DFT results

| Formula | Space group | Theory | Remark | Result |
|---|---|---|---|---|
| HgPSbZn2 | P4mm | PBE+D3(BJ) | - | cell volume 115.4 Å³; number of atoms in the cell 5 |
| LaMo5 | P4/mmm | PET-OMat-S (machine-learned potential) | - | unit cell volume 109.7 Å³; number of atoms in the cell 6 |
| Fe2NiPt | Pmmm | PBEsol | - | unit-cell volume 48.59 Å³; number of atoms in the cell 4 |
| CoCu4PtSc6 | C2/m | HSE06 | - | volume of the conventional unit cell 408.5 Å³; number of atoms in the cell 24; volume per atom 17.02 Å³ |
| AgCuAl3 | Imm2 | r²SCAN | - | unit cell volume (10 atoms) 151.5 Å³ |
| AlGaP2 | P-4m2 | PBEsol | - | unit-cell volume 82.30 Å³; number of formula units Z 1 |
| Rb4V2O7 | C2/m | r2SCAN+rVV10 | - | unit cell volume (Z = 2) 486.2 Å³ |
| Ba2BiBrCl6 | Immm | r2SCAN+rVV10 | - | unit cell volume 561.6 Å³; number of formula units Z 2 |
| Mo7O24W | P1 | r2SCAN+U | - | cell volume V 426.6 Å³; number of formula units Z 1 |
| H7RbRh2 | Cmmm | r2SCAN+rVV10 | - | unit cell volume 182.2 Å³; number of atoms in the cell 20; volume per atom 9.110 Å³ |
| Ag5Ba6 | Immm | r²SCAN | - | unit cell volume 814.0 Å³; number of formula units Z 2; volume per atom 37.00 Å³ |
| CrMnAs2 | Pmc21 | PBE | doubtful: it relaxed to a cell whose proportions differ from the given one's by over 8% | conventional cell volume (8 atoms) 135.8 Å³ |
| AgCoHf4 | P4/mmm | r²SCAN | - | volume of the unit cell (Z = 1) 114.8 Å³ |
| AlBN2 | P3m1 | MACE-MPA-0 (machine-learned potential) | - | unit cell volume (4 atoms) 33.14 Å³ |
| HfW2O8 (hafnium tungstate) | C2/c | HSE06 | - | unit cell volume 728.2 Å³; number of atoms in the cell 44; volume per atom 16.55 Å³ |
| MoW3Zr6 | Amm2 | PBEsol | - | unit cell volume 380.9 Å³; number of formula units Z 2; volume per atom 19.04 Å³ |
| CNb2S | R3m | r²SCAN | - | unit-cell volume (hexagonal axes, 12 atoms) 163.6 Å³ |
| C5H4N2O2 | P21/m | r2SCAN+D3(BJ) | - | cell volume V 247.3 Å³; number of atoms in the cell 26 |
| Ba3Ta6Si4O26 | P-62m | r²SCAN | - | volume of the unit cell 546.8 Å³; number of formula units Z 1; volume per atom 14.02 Å³ |
| CuNi2O4 | C2/m | r²SCAN | - | cell volume (Z = 2) 135.5 Å³ |
| ReSi | P213 | PBE0 | - | unit-cell volume 107.4 Å³; number of formula units Z 4 |
| Pb2MgSnTe4 | R-3m | PBE0 | - | unit cell volume (hexagonal axes) 765.2 Å³; number of atoms in the cell 24 |
| Sb6WO12 | R-3 | AM05 | - | cell volume (hexagonal axes, Z = 3) 906.2 Å³ |
| FePO4 (iron phosphate) | P6_3 | r2SCAN+U | - | volume of the conventional unit cell 744.1 Å³; number of formula units Z 6 |
| PbHgSe2 | Pmc21 | MACE-MPA-0 (machine-learned potential) | - | volume of the unit cell (Z = 2) 277.0 Å³ |
| Ge2Si5Sn | Cm | AM05 | - | volume of the conventional unit cell 362.0 Å³; number of formula units Z 2; volume per atom 22.62 Å³ |
| AuNaS | Cmcm | r2SCAN+rVV10 | - | unit cell volume (Z = 4) 268.0 Å³ |
| Ti2VN2 | Immm | r²SCAN | - | unit cell volume 106.8 Å³; number of atoms in the cell 10; volume per atom 10.68 Å³ |
| P2Y | P6/mmm | HSE06 | - | volume of the conventional unit cell 55.39 Å³; number of formula units Z 1; volume per atom 18.46 Å³ |
| O4TiV | Cmmm | PET-OMat-S (machine-learned potential) | - | cell volume (12 atoms) 126.1 Å³ |
| GaIn2Se3 | P1 | r2SCAN+D3(BJ) | - | unit cell volume 333.9 Å³; number of formula units Z 2 |
| AlCuGeSe4 | I-4 | r²SCAN | - | volume of the unit cell 327.3 Å³; number of atoms in the cell 14; volume per atom 23.38 Å³ |